First-principles data

crystal & symmetry & theory & result \\
\hline
TaRuCoZn & No. 216 & HSE & unit-cell volume 216.8 Å³; number of atoms in the cell 16 \\
HfZrN$_2$ & No. 5 & SevenNet-0 (machine-learned potential) & cell volume 384.0 Å³; number of formula units Z 8; volume per atom 12.00 Å³ \\
Fe$_2$Ge$_3$ & No. 116 & r²SCAN & unit cell volume (20 atoms) 267.4 Å³; volume per atom 13.37 Å³ \\
Cs2CoS2F & P-3m1 & ωB97X & volume of the unit cell (Z = 1) 134.2 Å³; volume per atom 22.36 Å³ \\
Rh$_2$Pt$_2$Ni$_3$Al$_7$ & No. 123 & MACE-MPA-0 (machine-learned potential) & conventional cell volume (14 atoms) 184.7 Å³; volume per atom 13.19 Å³ \\
ScNiRhAl & No. 216 & r²SCAN & volume of the unit cell 228.5 Å³; number of atoms in the cell 16 \\
Ca$_2$MgAg$_3$ & No. 164 & GGA-PBEsol & cell volume V (12 atoms) 264.9 Å³ \\
PtTe5 & P2/m & PET-OMat-S (machine-learned potential) & volume of the unit cell (Z = 1) 181.0 Å³; volume per atom 30.17 Å³ \\